crystal, symmetry, case, theory, remark, surface formation energy [J/m²]
Y2CuZn2, C2/m, "(20-1) surface, ending in Y2Zn over Zn", r2SCAN, -, 1.0
MgNiP, P4/nmm, "(100) facet, 9.4 Å slab", SCAN+rVV10, doubtful: it includes the strain energy of another functional's geometry, 1.3
Sc3AgIn2, P-3m1, "(10-10) facet, 8.5 Å slab", HSEsol, doubtful: it includes the strain energy of another functional's geometry, 1.3
SnI2Cl2, C2/c, (102) facet, r2SCAN+rVV10, -, 0.1
Sn4Se3S, Pmn21, (001) facet, r2SCAN, -, 0.3
MgScAlO4, R3m, (10-11) facet, r2SCAN, -, 1.3
V5B6, Pmma, (113) surface, r2SCAN, -, 3.2
Ag3SbSe4, I-42m, (001) facet, r2SCAN+rVV10, -, 0.3
Ta14Nb8HgBi4, P4/mmm, (001) surface, r2SCAN, -, 0.1
YScN2, R-3m, "(10-14) facet, top layer YScN2, then YScN2", r2SCAN, -, 1.2
SnGeSeS, R3m, (01-15) facet, r2SCAN+rVV10, -, 0.4
Y6AlTe2, P-62m, "(10-10) facet, 21.3 Å slab", N12, doubtful: it includes the strain energy of another functional's geometry, 0.7